crystal; space group; theory; remark; result
Sc2ON; R-3m; r²SCAN; metallic, and in good metals electrons carry most of the heat; "electronic contribution to the thermal conductivity at 300 K (Wiedemann–Franz law) 65 W/(m·K); Pugh ratio (K/G) 1.38; longitudinal sound velocity vL 9.37 km/s; vt 5.69 km/s; average sound speed v_avg 6.28 km/s; ΘD 837 K; κph,min 2.3 W/(m·K)"
LaCr4Al8; I4/mmm; r²SCAN; metallic, and in good metals electrons carry most of the heat; "carrier thermal conductivity LσT at 300 K calculated with PBEsol 8.4 W/(m·K); Pugh ratio (K/G) 1.14; longitudinal sound velocity vL 6.87 km/s; vt 4.37 km/s; average sound speed v_avg 4.81 km/s; ΘD 558 K; κph,min 1.3 W/(m·K)"
SrLaPd2As2; P-3m1; r²SCAN; metallic, and in good metals electrons carry most of the heat; "electronic contribution to the thermal conductivity at 300 K (Wiedemann–Franz law) 33 W/(m·K); Pugh ratio (K/G) 2.23; longitudinal sound velocity vL 4.31 km/s; vt 2.28 km/s; average sound speed v_avg 2.55 km/s; ΘD 267 K; κph,min 0.61 W/(m·K)"
MgRh2In; Fm-3m; r²SCAN; metallic, and in good metals electrons carry most of the heat; "electronic contribution to the thermal conductivity at 300 K (Wiedemann–Franz law) 190 W/(m·K); Pugh ratio (K/G) 1.95; longitudinal sound velocity vL 5.33 km/s; vt 2.94 km/s; average sound speed v_avg 3.28 km/s; ΘD 391 K; κph,min 1.0 W/(m·K)"
Ni2CuZn5; I4/mmm; r²SCAN; metallic, and in good metals electrons carry most of the heat; "electronic contribution to the thermal conductivity at 300 K (Wiedemann–Franz law) 110 W/(m·K); Pugh ratio (K/G) 2.92; longitudinal sound velocity vL 4.92 km/s; vt 2.39 km/s; average sound speed v_avg 2.68 km/s; ΘD 346 K; κph,min 1.0 W/(m·K)"
L12 ScPd3; -; r²SCAN; metallic, and in good metals electrons carry most of the heat; "electronic contribution to the thermal conductivity at 300 K (Wiedemann–Franz law) 66 W/(m·K); Pugh ratio (K/G) 2.76; longitudinal sound velocity vL 4.95 km/s; vt 2.45 km/s; average sound speed v_avg 2.75 km/s; ΘD 327 K; κph,min 0.87 W/(m·K)"
Sr2PtAs2; C2/m; r²SCAN+rVV10; metallic, and in good metals electrons carry most of the heat; "carrier thermal conductivity LσT at 300 K calculated with PBEsol 8.0 W/(m·K); Pugh ratio (K/G) 1.84; longitudinal sound velocity vL 3.94 km/s; vt 2.21 km/s; average sound speed v_avg 2.46 km/s; ΘD 249 K; κph,min 0.54 W/(m·K)"
YVB4; Pbam; r²SCAN; metallic, and in good metals electrons carry most of the heat; "carrier thermal conductivity LσT at 300 K calculated with PBEsol 18 W/(m·K); Pugh ratio (K/G) 1.05; longitudinal sound velocity vL 9.79 km/s; vt 6.34 km/s; average sound speed v_avg 6.96 km/s; ΘD 962 K; κph,min 2.7 W/(m·K)"
BaGa4Al3; P4/mmm; r²SCAN; metallic, and in good metals electrons carry most of the heat; "electronic contribution to the thermal conductivity at 300 K (Wiedemann–Franz law) 45 W/(m·K); Pugh ratio (K/G) 1.63; longitudinal sound velocity vL 4.71 km/s; vt 2.74 km/s; average sound speed v_avg 3.04 km/s; ΘD 325 K; κph,min 0.73 W/(m·K)"
Ti6PtSn; Pm-3; r²SCAN; metallic, and in good metals electrons carry most of the heat; "electronic contribution to the thermal conductivity at 300 K (Wiedemann–Franz law) 6.0 W/(m·K); Pugh ratio (K/G) 2.05; longitudinal sound velocity vL 5.60 km/s; vt 3.05 km/s; average sound speed v_avg 3.40 km/s; ΘD 395 K; κph,min 0.99 W/(m·K)"
Rh5CuAl4; P4/mmm; r²SCAN; metallic, and in good metals electrons carry most of the heat; "electronic contribution to the thermal conductivity at 300 K (Wiedemann–Franz law) 88 W/(m·K); Pugh ratio (K/G) 1.92; longitudinal sound velocity vL 6.44 km/s; vt 3.57 km/s; average sound speed v_avg 3.97 km/s; ΘD 502 K; κph,min 1.4 W/(m·K)"
MgPtCu2; P4/mmm; r²SCAN; metallic, and in good metals electrons carry most of the heat; "electronic contribution to the thermal conductivity at 300 K (Wiedemann–Franz law) 180 W/(m·K); Pugh ratio (K/G) 2.14; longitudinal sound velocity vL 4.74 km/s; vt 2.54 km/s; average sound speed v_avg 2.84 km/s; ΘD 355 K; κph,min 0.96 W/(m·K)"
Sc2MgC; R-3m; r²SCAN; metallic, and in good metals electrons carry most of the heat; "electronic contribution to the thermal conductivity at 300 K (Wiedemann–Franz law) 30 W/(m·K); Pugh ratio (K/G) 1.54; longitudinal sound velocity vL 6.82 km/s; vt 4.02 km/s; average sound speed v_avg 4.46 km/s; ΘD 495 K; κph,min 1.2 W/(m·K)"
Lu2Ir3Si5; Ibam; r²SCAN; metallic, and in good metals electrons carry most of the heat; "electronic contribution to the thermal conductivity at 300 K (Wiedemann–Franz law) 7.7 W/(m·K); Pugh ratio (K/G) 2.80; longitudinal sound velocity vL 4.94 km/s; vt 2.43 km/s; average sound speed v_avg 2.73 km/s; ΘD 321 K; κph,min 0.85 W/(m·K)"
NbGe; P213; r²SCAN; metallic, and in good metals electrons carry most of the heat; "electronic contribution to the thermal conductivity at 300 K (Wiedemann–Franz law) 25 W/(m·K); Pugh ratio (K/G) 2.04; longitudinal sound velocity vL 5.88 km/s; vt 3.20 km/s; average sound speed v_avg 3.57 km/s; ΘD 414 K; κph,min 1.0 W/(m·K)"
W2NiRu; P4/mmm; r²SCAN; metallic, and in good metals electrons carry most of the heat; "electronic contribution to the thermal conductivity at 300 K (Wiedemann–Franz law) 52 W/(m·K); Pugh ratio (K/G) 2.31; longitudinal sound velocity vL 5.52 km/s; vt 2.89 km/s; average sound speed v_avg 3.23 km/s; ΘD 401 K; κph,min 1.1 W/(m·K)"